Computed values

MnSiS4 (space group C2/m) was studied in r2SCAN+rVV10, where its elastic constant C44 equals 58.9 GPa, its elastic constant C55 equals 33.0 GPa, its elastic constant C66 equals 25.0 GPa, its elastic constant C15 equals -10.4 GPa, its elastic constant C25 equals -11.7 GPa and its elastic constant C35 equals -49.1 GPa.

HfPTe (space group Immm) was studied in DFT (r2SCAN), where its percentage of solar radiation absorbed by an opaque slab equals 59 %, its daylight transmittance of a 10 nm film equals 37 %, its energy width ΔE of the hyperbolic window equals 0.00 eV and its average interband ε₂ between 800 and 2500 nm equals 15.

Within r2SCAN+rVV10, ZrSi2(010) on top of ZrSe2(0001) (remark: this method failed a lab check: work of separation) is found to have an interfacial work of separation of 1.38 J/m^2.

Within optB86b-vdW, Hf2InC MAX phase (space group P63/mmc) is found to have a heat of formation of -0.76 eV per atom.